## As0.38Se0.37Te0.25 glass
r²SCAN with HSE06's shift results
remark: a learned potential made the glass; this method failed a lab check: Tauc gap, between like materials
theoretical Tauc gap: 1.051 eV

## (11-20)-oriented PtAu2 surface (No. 164), d_slab = 7.1 Å
r2SCAN results
density of states within about 0.2 eV of the Fermi level: 0.508 states/eV per atom

## ZnIn6Ga (No. 38)
r2SCAN results
reflectance (450 nm): 90 %
reflectance (550 nm): 90 %
reflectance (633 nm): 90 %
reflectance (650 nm): 90 %

## BaBeTh2N4 (No. 63)
r²SCAN shifted to the HSE06 gap + SOC results
refractive index at 589 nm (along a): 2.80
refractive index at 589 nm (along b): 2.71
refractive index at 589 nm (along c): 2.65

## CaBi6O4(AsO4)4 (No. 2)
r²SCAN shifted to the HSE06 gap + SOC results
refractive index at long wavelengths: 2.11
electronic permittivity: 4.43
refractive index at 589 nm: 2.17
birefringence at long wavelengths: 0.050
birefringence at 589 nm: 0.059
Abbe number: 23

## α-Ga2O3 (R-3c), O vacancy, in the growth that favours it most
r²SCAN with HSE06 band edges results
remark: further charges may be stable
formation energy with Fermi level in mid gap: 0.24 eV

## FeHfBr6 (No. 15)
r²SCAN+U+rVV10 results
largest spin moment within a sphere: 3.64 μB

## sodium orthostannate (Na4SnO4) (No. 2)
r²SCAN shifted to the HSE06 gap results
refractive index at long wavelengths: 1.66
electronic permittivity: 2.76
refractive index at 589 nm: 1.70
birefringence at long wavelengths: 0.036
birefringence at 589 nm: 0.040
Abbe number: 21

## Ca5Ag2In (No. 140)
r2SCAN results
nearest neighbours (Ag–Ag): 2.81 Å
nearest neighbours (Ca–Ag): 3.18 Å
nearest neighbours (Ca–In): 3.40 Å

## orthorhombic GeSe(100) covered by rhombohedral Bi(0001)
r²SCAN+rVV10 results
remark: this method failed a lab check: work of separation
work of separation: 0.392 J/m²

## Fe5CoGa2 (No. 55)
r2SCAN results
resistivity times mean free path along worst axis: 17.7 ×10⁻¹⁶ Ω m²
spin polarisation of current: 67 %

## silicon ditelluride (SiTe2) (No. 14)
r²SCAN+rVV10 results
isochoric specific heat at 298 K: 0.243 J/(g K)